Computed values

## monoclinic AsNa6PS8 [No. 6]
r2SCAN meta-GGA results
remark: doubtful
electron band mass: 2.03 m₀

## P42/mnm iridium oxide (100) on P-43m Cu3VS4(110)
r²SCAN+rVV10 with HSE06 band edges results
remark: this method failed a lab check: a barrier's change between two metals on one substrate
ΦBn: 1.21 eV
ΦBp: 0.80 eV

## orthorhombic CuGa3Zr2 [No. 69]
r2SCAN meta-GGA results
CIELAB lightness L*: 75
redness (a*): 1
b*: 3
CIELAB chroma C*: 4

## tetragonal BeSe4Zn3 [No. 121], electrons
r²SCAN+SOC results
Seebeck coefficient (1e+18 cm⁻³ doping, 900 K): -408 μV/K
Seebeck coefficient (1e+19 cm⁻³ doping, 900 K): -218 μV/K
Seebeck coefficient (1e+20 cm⁻³ doping, 900 K): -82 μV/K